When CsGaP (space group P21/c) is calculated with HSE, the computed band-gap energy is 1.22 eV.

When AuBrCl2Cs (space group I4/mmm) is calculated with r²SCAN+rVV10, the E_form is -1.21 eV per atom.

When Cs2O12UW3 (space group P2/m) is calculated with r²SCAN+U, the average net Bader charge per Cs atom is 0.92 e, the average net Bader charge per U atom is 2.86 e, the average net Bader charge per W atom is 3.17 e and the average net Bader charge per O atom is -1.18 e.

We ran r²SCAN on an orthorhombic O4SnW(110) slab (O termination above O, O, W and O) and found that its outward displacement of the outermost O atoms relative to the slab centre is 0.07 Å.